{"compound": "MnBi2Te4", "space_group": "No. 166", "system": "2D slab, 1 layer", "method": "r²SCAN+D3(BJ)", "energy of cleavage [J/m^2]": 0.31}
{"compound": "SnGeSe2", "space_group": "Pmc21", "system": "sheet, 3 layers", "method": "DFT-LDA", "energy of cleavage [J/m^2]": 0.48}
{"compound": "Ge3SSeTe", "space_group": "No. 156", "system": "2D slab, 3 layers", "method": "rev-vdW-DF2", "energy of cleavage [J/m^2]": 1.21}
{"compound": "BiSb3Te6", "space_group": "Pm", "system": "sheet, 2 layers", "method": "PBE+D3(BJ)", "energy of cleavage [J/m^2]": 0.46}